First-principles data

Ni1 Pd1 Pt2 Te8 (P-1, triclinic) was studied in r2SCAN+rVV10, where its crystallographic density D_x equals 8.981 g/cm^3, its nearest-neighbor distance averaged over all atoms equals 2.638 Å, its cell parameter a equals 6.591 Å, its b-axis lattice constant equals 6.614 Å, its c-axis length equals 8.016 Å and its average distance from the Te site to its 3 nearest neighbors equals 2.676 Å.
Within r2SCAN+U, Cl2 Cr1 F1 Ga1 (P4/mmm, tetragonal) is found to have a volume per atom of 20.4 A^3/atom.
Within r2SCAN, Bi1 Ga1 O3 (Pnma, orthorhombic) is found to have a crystallographic density D_x of 9.30 g/cm^3, an energy relative to competing phases of 74 meV atom⁻¹ and a cohesive energy of the solid of 4.36 eV per atom.
Pt2 S4 Se4 Sn1 W1 (C2/m, monoclinic) was studied in r2SCAN+rVV10, where its crystallographic density D_x equals 7.324 g/cm^3, its nearest-neighbor distance averaged over all atoms equals 2.469 Å, its cell parameter a equals 22.95 Å, its b-axis lattice constant equals 3.589 Å, its c-axis length equals 6.484 Å and its β angle of the conventional unit cell equals 105.1 °.
Bi1 Si1 Te3 (R-3, rhombohedral) (temperature: 900, bands: hse06, carriers: holes, doping: 19) was studied in AMSET without the carriers' screening of phonons (r2SCAN's bands fitted to HSE06's, with spin-orbit coupling), where its hole POP scattering rate at 900 K (undoped crystal) equals 179.8 per ps and its Seebeck coefficient calculated with AMSET at 900 K and a hole concentration of 10¹⁹ cm⁻³ equals 301 μV K⁻¹.
Ti2MnB2 (Cmmm) was studied in PBEsol, where its compression modulus equals 237 GPa.
Within LAK, Al2 N5 Sc2 Y1 (R3m, rhombohedral) is found to have an effective mass of electrons of 0.38 m_0.
Within r2SCAN+U, Cl1 F15 Mn24 O32 Si8 (P1, triclinic) is found to have a highest magnetic moment on any atom of 4.23 Bohr magnetons, a μ_0M of 0.00 T and a lowest energy among non-FM spin configurations, referenced to FM of -23 meV per magnetic atom.
Pb3 Sn1 Te4 (R-3m, rhombohedral) was studied in TPSSh, where its calculated lowest direct bandgap equals 0.968 eV.
In1 O6 V2 (C2/m, monoclinic) ((001) plane strained biaxially by +2.25%) was studied in PBEsol, where its magnetic moment per atom equals 0.11 μB/atom.
Within r2SCAN, V6WRu5 (Cmmm) is found to have a magnetic moment at the W site of -0.27 Bohr magnetons.
BaDyO6I (P312) was studied in r2SCAN (remark: doubtful: the cell isn't fully relaxed), where its volume per atom equals 16.8 A^3/atom.
Se-site F in α-As2Se3 (4e site at (0.13, 0.62, 0.6), most favorable growth conditions for the defect) was studied in r2SCAN+rVV10 with HSE06 band edges, where its defect formation energy of the +1 charge state for E_F at the valence band edge equals 0.22 eV, its defect formation energy of the 0 charge state for E_F at the valence band edge equals 1.18 eV and its defect formation energy of the -1 charge state for E_F at the valence band edge equals 2.40 eV.
Within HSE06+D3, Hf4 S9 Se1 Sn1 (P3m1, trigonal) (at 8 GPa) is found to have a volume per atom of 19.5 A^3/atom.
Within r2SCAN, B2 Ru1 W2 (Pnnm, orthorhombic) is found to have an average volume of tungsten atoms by Bader partitioning of 12.7 Å^3, an average volume of ruthenium atoms by Bader partitioning of 14.6 Å^3 and an average volume of boron atoms by Bader partitioning of 7.7 Å^3.
Within r2SCAN, Ge4 Mo3 Y2 (Pnma, orthorhombic) is found to have a crystallographic density D_x of 7.87 g/cm^3, an energy relative to competing phases of -41 meV atom⁻¹, a cohesive energy of the solid of 5.09 eV per atom and a DOS(E_F) of 0.30 per eV per atom.